{"compound": "Mn2Ta2O7", "space_group": "C2/m", "method": "MACE-MPA-0 (machine-learned potential)", "remark": "not the ground state", "unit cell volume [Å³]": 331.0, "number of atoms in the cell": 22, "volume per atom [Å³]": 15.05}
{"compound": "AsCl5", "space_group": "P4/nmm", "method": "r2SCAN+rVV10", "volume of the conventional unit cell [Å³]": 347.4, "number of formula units Z": 2, "volume per atom [Å³]": 28.95}
{"compound": "NaMgF3", "space_group": "Cmcm", "method": "r2SCAN", "unit cell volume (20 atoms) [Å³]": 218.0}
{"compound": "Nb2VO7", "space_group": "C2/c", "method": "r2SCAN+U+rVV10", "volume of the unit cell (Z = 4) [Å³]": 446.0}
{"compound": "In4AsPBi2", "space_group": "I-4", "method": "PBEsol", "volume of the unit cell [Å³]": 508.5, "number of formula units Z": 2}
{"compound": "Rb3Ca2NpSe6", "space_group": "C2/m", "method": "r2SCAN+rVV10", "volume of the conventional unit cell (24 atoms) [Å³]": 737.8}
{"compound": "He", "space_group": "Pm-3n", "method": "LDA", "unit-cell volume [Å³]": 85.50, "number of atoms in the cell": 8}
{"compound": "SnCu", "space_group": "Cmcm", "method": "PBEsol", "volume of the unit cell (8 atoms) [Å³]": 142.3}
{"compound": "Ca4YIn5", "space_group": "P4/mmm", "method": "SevenNet-l3i5 (machine-learned potential)", "cell volume V [Å³]": 286.2, "number of atoms in the cell": 10}
{"compound": "SbOF", "space_group": "P2_1", "method": "rVV10", "unit-cell volume [Å³]": 97.32, "number of atoms in the cell": 6, "volume per atom [Å³]": 16.22}
{"compound": "Ruddlesden-Popper Ba2SnO4", "method": "r2SCAN+D3(BJ)", "unit cell volume [Å³]": 227.9, "number of atoms in the cell": 14}
{"compound": "Sr2HfNbO6", "space_group": "P4/mmm", "method": "r2SCAN", "unit-cell volume [Å³]": 135.7, "number of atoms in the cell": 10}
{"compound": "Sc3Zr", "space_group": "P4/mmm", "method": "PET-OMAD-S (machine-learned potential)", "unit cell volume [Å³]": 92.33, "number of atoms in the cell": 4}
{"compound": "Sb16Te3", "space_group": "R-3m", "method": "r2SCAN+rVV10", "unit cell volume (hexagonal axes, Z = 3) [Å³]": 1774}
{"compound": "Fe2Pt2Ni7", "space_group": "C2/m", "method": "PBEsol", "unit cell volume (22 atoms) [Å³]": 252.8}
{"compound": "Sc4InGaC2", "space_group": "P-6m2", "method": "PBEsol", "unit cell volume (8 atoms) [Å³]": 139.3}